First-principles data

| Formula | Space group | Method | Result |
|---|---|---|---|
| AgScSe2(0001)/TeO2(110), coincidence cell 2 | - | r²SCAN+rVV10 with HSE06 band edges | ΔEv (AgScSe2 relative to TeO2) 2.25 eV; ΔEc (AgScSe2 relative to TeO2) -0.520 eV |
| SrK6I8 | Fm-3m | DFT-HSE06 | calculated minimum direct band gap 5.13 eV; calculated fundamental gap including spin–orbit effects 4.78 eV; calculated smallest same-k valence-to-conduction gap with SOC 4.78 eV |
| BaSrZn3 | Cmcm | r²SCAN+rVV10 | plasma energy ħω_p 3.56 eV; r.m.s. Fermi speed 4.24 ×10⁵ m/s; interconnect figure of merit ρλ 18.0 ×10⁻¹⁶ Ω m²; minimum unscreened plasma frequency 2.44 eV; plasma frequency along the direction where it is highest 4.22 eV; resistivity–mean free path product along the best axis 13.4 ×10⁻¹⁶ Ω m² |
| Nb3Sc11O24 | P1 | DFT-r2SCAN | index of refraction (polarization at polar angle 50° from z, azimuth 44° from x) 2.163; index of refraction (polarization at polar angle 45° from z, azimuth −101° from x) 2.212; index of refraction (polarization at polar angle 72° from z, azimuth 150° from x) 2.226 |